Calculated properties

crystal, space group, method, field gradient Vzz (Ni) [×10²¹ V/m²], field gradient's asymmetry (Ni), quadrupole coupling size (Ni) [MHz], highest NQR line (Ni) [MHz], field gradient Vzz (Rh) [×10²¹ V/m²], field gradient's asymmetry (Rh)
NiRh2Ir, I4/mmm, DFT-r2SCAN, -3.94, 0.01, 15.4, 7.71, 0.87, 0.16